DFT results

We ran r2SCAN+rVV10 on SnP2H8Br6 in Fm-3m and found that its electron DOS effective mass is 0.37 m_e, its conduction-band effective DOS at room temperature is 5.7e+18 cm^-3, its energy separation between the two lowest conduction bands is 3.25 eV, its hole effective mass is 2.2 m_e, its hole density-of-states effective mass is 7.5 m_e and its valence-band effective DOS at room temperature is 5.1e+20 cm^-3.
We ran r2SCAN+rVV10 on CsKGeBr4 in I4mm, tetragonal and found that its electron DOS effective mass is 0.93 m_e, its conduction-band effective DOS at room temperature is 2.2e+19 cm^-3, its energy separation between the two lowest conduction bands is 0.00 eV, its hole effective mass is 0.17 m_e, its hole density-of-states effective mass is 0.64 m_e and its valence-band effective DOS at room temperature is 1.3e+19 cm^-3.